DFT results

crystal & symmetry & theory & result & expt. \\
\hline
Co1 Hf6 N4 & Cmcm, #63 & r2SCAN & energy above the ground-state hull 1 meV/atom; atomisation energy per atom 7.15 eV per atom; density of states at the Fermi energy 0.32 per eV per atom; bare electronic specific heat coefficient γ 8.2 mJ/(mol K²); crystal density 13.42 g/cc; formation enthalpy with spin-orbit coupling -1.503 eV per atom & - \\
Ge1 Pt9 Ti2 & P4/mmm, #123 & r2SCAN & energy above the ground-state hull 44 meV/atom; atomisation energy per atom 6.06 eV per atom; density of states at the Fermi energy 0.30 per eV per atom; bare electronic specific heat coefficient γ 8.4 mJ/(mol K²); crystal density 17.6 g/cc; formation enthalpy with spin-orbit coupling -0.669 eV per atom & - \\
Al4 Au1 Pd1 Y2 & Amm2, #38 & r2SCAN & energy above the ground-state hull 10 meV/atom; atomisation energy per atom 4.56 eV per atom; density of states at the Fermi energy 0.25 per eV per atom; bare electronic specific heat coefficient γ 4.72 mJ/(mol K²); crystal density 6.40 g/cc; formation enthalpy with spin-orbit coupling -0.808 eV per atom & - \\
Au2 P3 & C2/m, #12 & r2SCAN & energy above the ground-state hull 0.0 meV/atom; atomisation energy per atom 3.57 eV per atom; density of states at the Fermi energy 0.015 per eV per atom; bare electronic specific heat coefficient γ 0.20 mJ/(mol K²); crystal density 8.42 g/cc; formation enthalpy with spin-orbit coupling -0.164 eV per atom & formation enthalpy = -97.5 kJ/mol (one of two discordant reported values) \\
Ga12 Sn1 Y4 & Im$\bar{3}$m, #229 & r2SCAN & energy above the ground-state hull 71 meV/atom; atomisation energy per atom 3.65 eV per atom; density of states at the Fermi energy 0.44 per eV per atom; bare electronic specific heat coefficient γ 17.9 mJ/(mol K²); crystal density 6.45 g/cc; formation enthalpy with spin-orbit coupling -0.483 eV per atom & - \\
Ga6 Nb1 V5 & P2/m, #10 & r2SCAN & energy above the ground-state hull 42 meV/atom; atomisation energy per atom 4.18 eV per atom; density of states at the Fermi energy 0.51 per eV per atom; bare electronic specific heat coefficient γ 14.3 mJ/(mol K²); crystal density 7.20 g/cc & - \\
Pt4 Rh1 & R$\bar{3}$m, #166 & r2SCAN & energy above the ground-state hull 10 meV/atom; atomisation energy per atom 5.64 eV per atom; density of states at the Fermi energy 1.26 per eV per atom; bare electronic specific heat coefficient γ 14.85 mJ/(mol K²); crystal density 19.47 g/cc; formation enthalpy with spin-orbit coupling -0.006 eV per atom & - \\
Al3 Pt2 Y1 & C2/m, #12 & r2SCAN & energy above the ground-state hull 34 meV/atom; atomisation energy per atom 5.48 eV per atom; density of states at the Fermi energy 0.42 per eV per atom; bare electronic specific heat coefficient γ 6.00 mJ/(mol K²); crystal density 8.63 g/cc; formation enthalpy with spin-orbit coupling -1.097 eV per atom & Al3 Pt2 Y1 (Al3 Pt2 Y1 type, Cmmm): density = 8.93 g/cm³ (single crystal, X-ray density, single-crystal XRD) \\
C4 Sb1 Ti6 & Cmcm, #63 & r2SCAN & energy above the ground-state hull 20 meV/atom; atomisation energy per atom 6.44 eV per atom; density of states at the Fermi energy 0.28 per eV per atom; bare electronic specific heat coefficient γ 7.3 mJ/(mol K²); crystal density 5.52 g/cc; formation enthalpy with spin-orbit coupling -0.884 eV per atom & - \\
La3BiPN & P21/m & r2SCAN+rVV10 & energy above the ground-state hull 110 meV/atom; atomisation energy per atom 5.44 eV per atom; density of states at the Fermi energy 0.03 per eV per atom; bare electronic specific heat coefficient γ 0.48 mJ/(mol K²); crystal density 6.06 g/cc; formation enthalpy with spin-orbit coupling -1.510 eV per atom & - \\
Fe2 Pd6 Sb1 & Fmmm, #69 & r2SCAN & energy above the ground-state hull 47 meV/atom; atomisation energy per atom 4.28 eV per atom; density of states at the Fermi energy 0.39 per eV per atom; bare electronic specific heat coefficient γ 8.28 mJ/(mol K²); crystal density 10.59 g/cc; formation enthalpy with spin-orbit coupling -0.221 eV per atom & - \\
CoRhPt2 & Cmmm & r2SCAN & energy above the ground-state hull 8 meV/atom; atomisation energy per atom 5.49 eV per atom; density of states at the Fermi energy 0.91 per eV per atom; bare electronic specific heat coefficient γ 8.52 mJ/(mol K²); crystal density 16.33 g/cc; formation enthalpy with spin-orbit coupling -0.102 eV per atom & - \\
Ba2AuSb3 & Fmmm & r2SCAN+rVV10 & energy above the ground-state hull 87 meV/atom; atomisation energy per atom 3.67 eV per atom; density of states at the Fermi energy 0.31 per eV per atom; bare electronic specific heat coefficient γ 4.44 mJ/(mol K²); crystal density 6.86 g/cc; formation enthalpy with spin-orbit coupling -0.899 eV per atom & - \\
Co3 La1 Zn2 & P6/mmm, #191 & r2SCAN & energy above the ground-state hull 99 meV/atom; atomisation energy per atom 3.61 eV per atom; density of states at the Fermi energy 0.41 per eV per atom; bare electronic specific heat coefficient γ 5.88 mJ/(mol K²); crystal density 7.87 g/cc & - \\
Ge4 Mn1 Pt3 Sr2 & P$\bar{4}$m2, #115 & r2SCAN & energy above the ground-state hull 13 meV/atom; atomisation energy per atom 4.71 eV per atom; density of states at the Fermi energy 0.39 per eV per atom; bare electronic specific heat coefficient γ 9.2 mJ/(mol K²); crystal density 9.28 g/cc; formation enthalpy with spin-orbit coupling -0.759 eV per atom & - \\
Sr3Ir3Si2 & Pnma & r2SCAN & energy above the ground-state hull 55 meV/atom; atomisation energy per atom 5.16 eV per atom; density of states at the Fermi energy 0.43 per eV per atom; bare electronic specific heat coefficient γ 8.08 mJ/(mol K²); crystal density 8.49 g/cc; formation enthalpy with spin-orbit coupling -0.626 eV per atom & - \\